Q: What does r²SCAN give for LaNi2Ge2 (space group I4/mmm)?
A: The surface energy of the lowest termination of the easiest face is 1.04 J/m².

Task: estimate the r²SCAN+rVV10 result for Hg11Te12 (space group P-42m, no. 111).
Answer: surface energy of the lowest termination of the easiest face 0.03 J/m²

Task: estimate the r²SCAN result for Mn4GaAl5 (space group C2/m).
Answer: surface energy of the lowest termination of the easiest face 1.13 J/m², work function of the lowest termination of the easiest face 4.41 eV and share of Al in the easiest face as seen from above 60 %